| crystal | space group | method | Raman shift Δν̃ of the most intense peak [cm-1] | area % of the strongest Raman peak | scattering efficiency of the strongest Raman line [×10⁻⁹ per cm per sr] | Raman scattering efficiency integrated over the whole spectrum [×10⁻⁹ per cm per sr] | isotropic average of the electronic dielectric tensor |
|---|---|---|---|---|---|---|---|
| trigonal Ga1 Ge1 O3 | #162 | r²SCAN | 458 | 29 | 100 | 350 | 3.71 |
| elpasolite Cs2NaScF6 | #225 | r²SCAN | 233 | 43 | 19 | 44 | 2.29 |
| orthorhombic strontium magnesium fluoride (SrMgF4) | #36 | r²SCAN | 283 | 21 | 3.0 | 14 | 2.10 |